## EuPt<sub>4</sub>B (P6/mmm, No. 191), Eu-151 Mossbauer data
DFT-r2SCAN results
mean isomer shift δ with respect to EuF<sub>3</sub>: -6.8 mm/s